| compound | space group | system | functional | result |
|---|---|---|---|---|
| C16H13ClOS | Cc | - | r2SCAN+rVV10 shifted to the HSE06 gap | calculated optical absorption onset relative to E_g 0.24 eV; direct optical absorption onset E_onset at 10 μm⁻¹ 2.86 eV; α_direct at λ = 589 nm 0.00 per μm; maximum theoretical PV efficiency for a 0.5-micrometer-thick absorber (direct absorption only) 8.1 % |
| AuOsBr6 | C2/m | - | r2SCAN+rVV10 shifted to the HSE06 gap | calculated optical absorption onset relative to E_g 0.04 eV; direct optical absorption onset E_onset at 10 μm⁻¹ 1.36 eV; α_direct at λ = 589 nm 16 per μm; maximum theoretical PV efficiency for a 0.5-micrometer-thick absorber (direct absorption only) 31.9 % |
| V5SiC2 | I4/mcm | single lithium impurity atom | PBEsol | Li solution enthalpy 1.55 eV; enthalpy of dissolution per Li atom at saturation 1.55 eV; lattice volume change per dissolved lithium atom -1.5 Å3 |
| AgPd2Te2 | C2/m | - | r²SCAN | stiffness matrix element C44 16.5 GPa; stiffness matrix element C55 16.2 GPa; stiffness matrix element C66 7.7 GPa; stiffness matrix element C15 4.1 GPa; stiffness matrix element C25 -3.7 GPa; stiffness matrix element C35 0.5 GPa |
| Ni5Cu2Ga2 | C2/m | - | r²SCAN | partial DOS of Ni 3d states at E_F per eV and Ni atom 0.89; partial DOS of Cu 3d states at E_F per eV and Cu atom 0.13; partial DOS of Ga 4s states at E_F per eV and Ga atom 0.068; partial DOS of Ga 4p states at E_F per eV and Ga atom 0.24 |
| CsRu(NH3)6(ClO4)2Cl2 | R-3 | - | r2SCAN+rVV10 | average volume per atom 10.8 Å³/atom |
| ZnS2O7 | P-1 | - | r²SCAN | Frohlich constant for electrons 2.98; electron polaron stabilization energy 165 meV; electron polaron mass 1.0 mₑ; effective LO phonon energy ħω_LO 53 meV |
| Tl3Ge2Cl7 | I4/mmm | - | r2SCAN+rVV10 | calculated smallest direct gap including spin–orbit coupling (SOC) 1.19 eV |
| Co2Pd | P-3m1 | - | LDA | magnetic moment 1.21 Bohr magnetons per atom |
| ScVO2(SeO3)2 | P21/c | point defect Mo_V | r2SCAN with HSE06 band edges | zero-phonon transition energy for hole capture by the q = 0 defect 2.54 eV; d_FC (hole capture, initial charge state 0) 0.89 eV; avg. phonon energy (h⁺ capture at q = 0) 78 meV; lower limit of the Huang-Rhys parameter for hole capture at q = 0 11.4; classical barrier height E_b for nonradiative h⁺ capture at q = 0 0.76 eV; PL peak position for radiative hole capture by the 0 charge state 1.65 eV |
| Ti3Co4In | R-3m | - | r²SCAN | mean imaginary part of the interband dielectric function from 800 to 2500 nm 20 |
| NiAs-type magnesium selenide | - | -1.5% biaxial strain in the (0001) plane | r²SCAN | lowest zone-center optical phonon frequency (negative if imaginary) 129.1 cm-1; lattice thermal conductivity (κ_xx + κ_yy + κ_zz)/3 at 300 K 6.162 W m⁻¹ K⁻¹; phonon thermal conductivity κ_ph in the plane normal to c at 300 K 5.443 W m⁻¹ K⁻¹; lattice thermal conductivity in the c direction at 300 K 7.599 W m⁻¹ K⁻¹; average κ_L at 300 K (isotopically pure) 6.416 W m⁻¹ K⁻¹ |
| KSrZnF6 | Imma | - | r²SCAN | E_hull 40 meV per atom; cohesive energy per atom 4.00 eV/atom; crystallographic density D_x 3.57 g/cc |
| Ti2Ta5 | I4/mmm | - | r²SCAN | magnetic moment 0.00 Bohr magnetons per atom |
| TaW5Mo6 | Immm | point defect Vac_W[0] (site 1 of 3), 24-atom cell | PBEsol | mean density of states in a window of roughly ±0.4 eV centred on E_F 0.623 states/eV per atom |
| MgZr4C3 | R-3m | - | r²SCAN | partial DOS of Zr 4d states at E_F per eV and Zr atom 0.43; partial DOS of C 2p states at E_F per eV and C atom 0.058 |
| α-germanium nitride | - | (10-10)-oriented surface, Ge-terminated, with Ge and 2 N beneath, from the bulk band edges | r²SCAN | VBM depth below vacuum 6.11 eV |
| CoAuF6 | P-1 | - | r2SCAN+U+rVV10 | average volume per atom 13.0 Å³/atom |
| FeSeF7 | R3c | - | r2SCAN+U+rVV10 | magnetic moment 0.00 Bohr magnetons per atom |
| Ca3Ge4 | P63/m | point defect N_Ge, site 12i at 0.09 0.35 0.1 | HSE06 | trap level E_t − E_v (0/+) 0.68 eV; trap depth E_c − E_t (0/+) 0.01 eV; trap level E_t − E_v (−/0) 0.70 eV; trap depth E_c − E_t (−/0) 0.00 eV |
| Sc4Sb3S | R-3m | - | r2SCAN+rVV10 | crystallographic density D_x 5.18 g/cc; energy above the convex hull of competing phases 50 meV per atom; cohesive energy per atom 4.88 eV/atom; density of states at the Fermi level 0.27 per eV per atom |
| Tl5AtCl4 | C2/m | - | r2SCAN+rVV10 shifted to the HSE06 gap | direct optical absorption onset E_onset at 1 μm⁻¹ 2.80 eV; calculated optical absorption onset relative to E_g 0.09 eV; direct optical absorption onset E_onset at 10 μm⁻¹ 3.49 eV; α_direct at λ = 589 nm 0.00 per μm; maximum theoretical PV efficiency for a 0.5-micrometer-thick absorber (direct absorption only) 6.8 % |
| Mg2IrAl3 | P63/mmc | - | r²SCAN | mean imaginary part of the interband dielectric function from 800 to 2500 nm 31 |
| KAlGe3O8 | Cm | - | r²SCAN | m_e* (DOS) 0.37 mₑ; effective conduction band density of states (300 K) 5.7e+18 cm⁻³; energy distance from the lowest conduction band to the next 1.99 eV; hole mass 2.4 mₑ; valence-band density-of-states effective mass 2.3 mₑ; effective valence band density of states (300 K) 9e+19 cm⁻³ |